Calculated properties

Ni2GeNb (#59); PBEsol; cell volume V 106.1 Å³; number of atoms in the cell 8
RuAl7 (#123); PET-OMAD-S (machine-learned potential); cell volume V (8 atoms) 120.5 Å³; volume per atom 15.07 Å³
Y6Pd2LiHg3 (#107); HISS; cell volume V (24 atoms) 578.9 Å³
NaReCl6 (#148); PET-OMat-S (machine-learned potential); cell volume V (hexagonal axes) 752.4 Å³; number of formula units Z 3
MgZnGeSiAs4 (#82); HSE06; cell volume V 369.4 Å³; number of formula units Z 2; volume per atom 23.09 Å³
YB6 (yttrium hexaboride) (#221); MS2; cell volume V 67.97 Å³; number of formula units Z 1
Nb3TiO8 (#10); PBEsol; cell volume V (Z = 1) 135.6 Å³; volume per atom 11.30 Å³
CuInW2O8 (#15); SevenNet-0+D3(BJ) (machine-learned potential); cell volume V (48 atoms) 573.1 Å³; volume per atom 11.94 Å³
SrHfFe2Ga10 (Pmmm); LDA; cell volume V 226.1 Å³; number of atoms in the cell 14
HgAsP (#160); r²SCAN+rVV10; cell volume V (hexagonal axes) 223.0 Å³; number of atoms in the cell 9; volume per atom 24.78 Å³
Bi2ZnFeO6 (#146); r²SCAN+U; cell volume V (hexagonal axes, 30 atoms) 380.7 Å³
TaC (tantalum carbide) (#194); PBE; cell volume V (Z = 2) 52.79 Å³